Calculated properties

formula & space group & functional & remark & result \\
\hline
VMo2S4Te2 & P3m1 & LDA & another spin order may be lower & net magnetic moment 0.54 μB per formula unit \\
Hf$_4$CuZn$_3$ & P4/mmm & r2SCAN & - & net magnetic moment 0.00 μB/formula unit \\
NiRhSe$_2$ & P$\bar{3}$m1 & r2SCAN & - & total magnetic moment per formula unit 1.0 Bohr magnetons \\
Ti$_{19}$V$_4$O$_{48}$ & Cm & r2SCAN+U & - & total magnetic moment per formula unit 0.00 Bohr magnetons \\
Sc$_5$SiSb$_4$ & Cmcm & r2SCAN & - & magnetic moment per formula unit 0.00 μB \\
PtBe & Pm-3m & r2SCAN & - & magnetic moment 0.00 μB/formula unit \\
NiPtZn$_2$ & Pnma & r2SCAN+rVV10 & - & total spin moment 0.00 μB per formula unit \\
RuRh$_8$ & I4/mmm & r2SCAN & - & magnetic moment per formula unit 0.00 μB \\
Mn$_4$FeCo$_2$Pt & P4/nmm & r2SCAN & - & magnetic moment 0.00 μB/formula unit \\
wurtzite InSb & - & r2SCAN & - & net moment 0.00 μB/formula unit \\
Sr$_3$SnOSe$_4$ & Pa$\bar{3}$ & r2SCAN & - & total spin moment per formula unit 0.00 μB \\
WRh2Co & Ama2 & PBEsol & another spin order may be lower & magnetic moment 0.59 μB per formula unit \\
MnFeGa$_2$ & P4/mmm & r2SCAN & - & total magnetic moment per formula unit 0.00 μB \\
Nb3Mo4N5 & P-6m2 & r2SCAN & - & total magnetic moment 0.00 μB per formula unit \\
NbCo$_4$Pt & F$\bar{4}$3m & r2SCAN & - & net magnetic moment 6.59 μB/formula unit \\
Ir6MoSi6 & P6/mmm & revPBE & another spin order may be lower & magnetic moment per formula unit 1.67 μB \\
Ti$_4$N$_3$Cl$_2$ & P$\bar{3}$m1 & vdW-DF3-opt2 & - & net moment per formula unit 0.00 μB \\
Pr$_2$Lu$_4$O$_9$ & C2/m & PBE & 4f moments left out & total magnetic moment per formula unit 0.00 μB \\
Lu2YCu & P4/mmm & PBEsol & - & magnetic moment 0.00 μB/formula unit \\
Mg$_2$RhAl & F$\bar{4}$3m & PBEsol & - & net magnetic moment 0.00 μB/formula unit \\
BaCa$_2$PuCl$_8$ & P2/m & r2SCAN+rVV10 & - & total magnetic moment 6.0 μB/formula unit \\
Be$_2$W$_2$BN$_5$ & R3m & r2SCAN & - & net magnetic moment 0.00 μB/formula unit \\
Sc$_2$TiMnAu$_8$ & I4/mmm & optB86b-vdW+SOC & another spin order may be lower & total spin moment 4.35 μB per formula unit \\
NiPd5Te & P4/mmm & r2SCAN & - & total magnetic moment 0.00 μB/formula unit \\